crystal  symmetry  functional  unit cell volume [Å³]  number of formula units Z
Al2O6SiZn  No. 164  PBE+D3(BJ)  103.0  1